DFT results

At the DFT (r2SCAN) level, TiCo₂Rh (P4/mmm, #123) shows an E_f of -0.37 eV atom⁻¹.